Simulation summary

Au₅Pt₅Sr₂ (#47)
functional: DFT (r2SCAN)
electrons per atom (filled shells, Pt 5d): 9.2
band centre from the Fermi level (filled shells, Pt 5d): -2.73 eV
electrons per atom (filled shells, Au 5d): 9.7
band centre from the Fermi level (filled shells, Au 5d): -4.44 eV

Cs₃Mo₆O₃₈P₁₀ (#2)
functional: r2SCAN+U
electrons per atom (filled shells, Cs 5p): 6.0
band centre from the Fermi level (filled shells, Cs 5p): -7.83 eV
electrons per atom (filled shells, Mo 4d): 3.8
band centre from the Fermi level (filled shells, Mo 4d): -4.28 eV
electrons per atom (filled shells, P 3p): 1.1
band centre from the Fermi level (filled shells, P 3p): -7.24 eV

La2IrAg (P21/m)
functional: DFT (r2SCAN)
electrons per atom (filled shells, Ag 4d): 9.8
band centre from the Fermi level (filled shells, Ag 4d): -5.28 eV

Fe3IrPt2 (P4/mmm)
functional: DFT (r2SCAN)
electrons per atom (filled shells, Fe 3d): 6.5
band centre from the Fermi level (filled shells, Fe 3d): -3.79 eV
electrons per atom (filled shells, Ir 5d): 8.1
band centre from the Fermi level (filled shells, Ir 5d): -3.51 eV
electrons per atom (filled shells, Pt 5d): 9.0
band centre from the Fermi level (filled shells, Pt 5d): -4.08 eV

Cu₃SbP₄O₁₆ (#6)
functional: DFT (r2SCAN)
electrons per atom (filled shells, P 3p): 1.1
band centre from the valence band top (filled shells, P 3p): -6.21 eV
electrons per atom (filled shells, O 2p): 5.0
band centre from the valence band top (filled shells, O 2p): -4.16 eV

Y2Pd2Si3 (Cmcm)
functional: DFT (r2SCAN)
electrons per atom (filled shells, Y 4d): 2.2
band centre from the Fermi level (filled shells, Y 4d): -2.71 eV
electrons per atom (filled shells, Pd 4d): 9.2
band centre from the Fermi level (filled shells, Pd 4d): -3.85 eV
electrons per atom (filled shells, Si 3p): 2.9
band centre from the Fermi level (filled shells, Si 3p): -3.47 eV

Pt₆La₂SiSb (#59)
functional: DFT (r2SCAN)
electrons per atom (filled shells, La 5d): 1.9
band centre from the Fermi level (filled shells, La 5d): -3.18 eV
electrons per atom (filled shells, La 4f): 0.2
band centre from the Fermi level (filled shells, La 4f): -2.47 eV
electrons per atom (filled shells, Pt 5d): 9.0
band centre from the Fermi level (filled shells, Pt 5d): -3.50 eV

LiV₂F₁₀·2H₂O (#1)
functional: r2SCAN+U+rVV10
electrons per atom (filled shells, F 2p): 5.5
band centre from the valence band top (filled shells, F 2p): -4.53 eV

Zn₈MgY₃ (#160)
functional: DFT (r2SCAN)
electrons per atom (filled shells, Y 4d): 2.8
band centre from the Fermi level (filled shells, Y 4d): -1.99 eV
electrons per atom (filled shells, Zn 3d): 10
band centre from the Fermi level (filled shells, Zn 3d): -7.48 eV

SmRhH6 (R-3m)
functional: DFT (r2SCAN)
electrons per atom (filled shells, Sm 5d): 1.8
band centre from the valence band top (filled shells, Sm 5d): -3.30 eV
electrons per atom (filled shells, Rh 4d): 8.2
band centre from the valence band top (filled shells, Rh 4d): -2.74 eV
electrons per atom (filled shells, H 1s): 1.1
band centre from the valence band top (filled shells, H 1s): -3.80 eV

InPtBiO₆ (#102)
functional: DFT (r2SCAN)
electrons per atom (filled shells, Bi 6s): 1.1
band centre from the Fermi level (filled shells, Bi 6s): -9.76 eV
electrons per atom (filled shells, Bi 6p): 1.1
band centre from the Fermi level (filled shells, Bi 6p): -4.93 eV
electrons per atom (filled shells, Pt 5d): 7.5
band centre from the Fermi level (filled shells, Pt 5d): -3.86 eV

C30H36S4 (P-1)
functional: r2SCAN+rVV10
electrons per atom (filled shells, C 2p): 3.2
band centre from the valence band top (filled shells, C 2p): -5.88 eV
electrons per atom (filled shells, H 1s): 0.7
band centre from the valence band top (filled shells, H 1s): -5.87 eV
electrons per atom (filled shells, S 3p): 3.9
band centre from the valence band top (filled shells, S 3p): -4.40 eV

KBaBi (P63/mmc)
functional: r2SCAN+rVV10
electrons per atom (filled shells, K 3p): 6.0
band centre from the valence band top (filled shells, K 3p): -15.85 eV
electrons per atom (filled shells, Ba 5p): 6.0
band centre from the valence band top (filled shells, Ba 5p): -14.20 eV
electrons per atom (filled shells, Bi 6s): 1.8
band centre from the valence band top (filled shells, Bi 6s): -9.99 eV

AuCaSb (#186)
functional: DFT (r2SCAN)
electrons per atom (filled shells, Au 5d): 9.8
band centre from the Fermi level (filled shells, Au 5d): -5.56 eV
electrons per atom (filled shells, Sb 5s): 1.7
band centre from the Fermi level (filled shells, Sb 5s): -10.39 eV
electrons per atom (filled shells, Sb 5p): 4.4
band centre from the Fermi level (filled shells, Sb 5p): -3.54 eV

PtBa₂ (#136)
functional: DFT (r2SCAN)
electrons per atom (filled shells, Ba 5p): 6.0
band centre from the Fermi level (filled shells, Ba 5p): -14.11 eV
electrons per atom (filled shells, Pt 5d): 9.5
band centre from the Fermi level (filled shells, Pt 5d): -2.85 eV

Rh₂Y (#227)
functional: DFT (r2SCAN)
electrons per atom (filled shells, Y 4d): 2.0
band centre from the Fermi level (filled shells, Y 4d): -2.58 eV
electrons per atom (filled shells, Rh 4d): 8.3
band centre from the Fermi level (filled shells, Rh 4d): -2.59 eV

AgGd₃SiS₇ (#173)
functional: DFT (r2SCAN)
electrons per atom (filled shells, Ag 4d): 9.7
band centre from the valence band top (filled shells, Ag 4d): -3.90 eV
electrons per atom (filled shells, Gd 5d): 1.8
electrons per atom (filled shells, Gd 4f): 7.1
band centre from the valence band top (filled shells, Gd 4f): -4.71 eV
electrons per atom (filled shells, Si 3p): 2.2

NiPu2HfS5 (Cmc21)
functional: DFT (r2SCAN)
electrons per atom (filled shells, S 3p): 4.5
band centre from the Fermi level (filled shells, S 3p): -4.15 eV

Ba2Ca(BO3)2 (C2/m)
functional: DFT (r2SCAN)
electrons per atom (filled shells, Ba 5p): 5.9
band centre from the valence band top (filled shells, Ba 5p): -10.63 eV
electrons per atom (filled shells, B 2p): 1.1
band centre from the valence band top (filled shells, B 2p): -3.84 eV
electrons per atom (filled shells, O 2p): 5.2
band centre from the valence band top (filled shells, O 2p): -2.19 eV

LuRa₂SbO₆ (#225)
functional: DFT (r2SCAN)
electrons per atom (filled shells, Lu 5d): 1.4
band centre from the valence band top (filled shells, Lu 5d): -2.61 eV
electrons per atom (filled shells, Lu 4f): 14
band centre from the valence band top (filled shells, Lu 4f): -1.75 eV
electrons per atom (filled shells, Sb 5s): 0.7
band centre from the valence band top (filled shells, Sb 5s): -7.36 eV

Al₂MgO₄ (#63)
functional: DFT (r2SCAN)
electrons per atom (filled shells, Al 3p): 0.7
band centre from the valence band top (filled shells, Al 3p): -4.21 eV
electrons per atom (filled shells, O 2p): 5.3
band centre from the valence band top (filled shells, O 2p): -2.74 eV

VCs₂Cl₄F₂ (#12)
functional: r2SCAN+U+rVV10
electrons per atom (filled shells, Cs 5p): 6.0
band centre from the valence band top (filled shells, Cs 5p): -6.18 eV
electrons per atom (filled shells, V 3d): 3.0
band centre from the valence band top (filled shells, V 3d): -2.92 eV
electrons per atom (filled shells, Cl 3p): 5.6
band centre from the valence band top (filled shells, Cl 3p): -1.44 eV

GdPt4In (F-43m)
functional: DFT (r2SCAN)
electrons per atom (filled shells, Gd 5d): 2.2
band centre from the Fermi level (filled shells, Gd 5d): -3.56 eV
electrons per atom (filled shells, Gd 4f): 7.1
band centre from the Fermi level (filled shells, Gd 4f): -5.41 eV
electrons per atom (filled shells, Pt 5d): 8.9
band centre from the Fermi level (filled shells, Pt 5d): -3.51 eV

stannite-type SnHgCu₂Se₄
functional: DFT (r2SCAN)
electrons per atom (filled shells, Cu 3d): 9.8
band centre from the Fermi level (filled shells, Cu 3d): -1.99 eV
electrons per atom (filled shells, Hg 5d): 10
band centre from the Fermi level (filled shells, Hg 5d): -7.29 eV
electrons per atom (filled shells, Sn 5s): 1.4
band centre from the Fermi level (filled shells, Sn 5s): -8.52 eV

NbBiF₁₀ (#2)
functional: r2SCAN+rVV10
electrons per atom (filled shells, F 2p): 5.5
band centre from the valence band top (filled shells, F 2p): -1.48 eV

AlMoNbHf (#216)
functional: DFT (r2SCAN)
electrons per atom (filled shells, Hf 5d): 3.0
band centre from the Fermi level (filled shells, Hf 5d): -2.26 eV
electrons per atom (filled shells, Nb 4d): 4.3
band centre from the Fermi level (filled shells, Nb 4d): -2.00 eV
electrons per atom (filled shells, Mo 4d): 5.3
band centre from the Fermi level (filled shells, Mo 4d): -1.96 eV

BiY₄As₂Se (#10)
functional: r2SCAN+rVV10
electrons per atom (filled shells, Y 4d): 2.0
electrons per atom (filled shells, Bi 6s): 1.6
band centre from the Fermi level (filled shells, Bi 6s): -11.27 eV
electrons per atom (filled shells, Bi 6p): 3.8
band centre from the Fermi level (filled shells, Bi 6p): -2.63 eV
electrons per atom (filled shells, As 4s): 1.5

CaPdBN (P4/nmm)
functional: DFT (r2SCAN)
electrons per atom (filled shells, Pd 4d): 9.2
band centre from the Fermi level (filled shells, Pd 4d): -3.91 eV
electrons per atom (filled shells, B 2p): 2.0
band centre from the Fermi level (filled shells, B 2p): -5.33 eV
electrons per atom (filled shells, N 2p): 4.4
band centre from the Fermi level (filled shells, N 2p): -4.25 eV

Cu₂Pd₄B (#12)
functional: DFT (r2SCAN)
electrons per atom (filled shells, Pd 4d): 9.3
band centre from the Fermi level (filled shells, Pd 4d): -3.22 eV
electrons per atom (filled shells, Cu 3d): 9.8
band centre from the Fermi level (filled shells, Cu 3d): -2.26 eV
electrons per atom (filled shells, B 2p): 2.2
band centre from the Fermi level (filled shells, B 2p): -5.28 eV

Ni₃Ca₂Si₂ (#12)
functional: DFT (r2SCAN)
electrons per atom (filled shells, Ni 3d): 9.0
band centre from the Fermi level (filled shells, Ni 3d): -2.04 eV
electrons per atom (filled shells, Si 3p): 3.5
band centre from the Fermi level (filled shells, Si 3p): -3.39 eV

Al₈Fe₅ (#217)
functional: DFT (r2SCAN)
electrons per atom (filled shells, Fe 3d): 6.9
band centre from the Fermi level (filled shells, Fe 3d): -2.61 eV
electrons per atom (filled shells, Al 3p): 2.4
band centre from the Fermi level (filled shells, Al 3p): -4.43 eV

V₄O₅F₇ (#1)
functional: r2SCAN+U
electrons per atom (filled shells, V 3d): 2.8
band centre from the valence band top (filled shells, V 3d): -3.94 eV
electrons per atom (filled shells, O 2p): 4.6
band centre from the valence band top (filled shells, O 2p): -3.69 eV
electrons per atom (filled shells, F 2p): 5.6
band centre from the valence band top (filled shells, F 2p): -4.67 eV